When Cu4Mo3WO14 [P1] is calculated with DFT-HSE06 (remark: doubtful: it includes the strain energy of another functional's geometry), the energy of mixing from Cu2Mo2O7 and Cu2W2O7 in the P-1 structure is -2.651 meV/atom.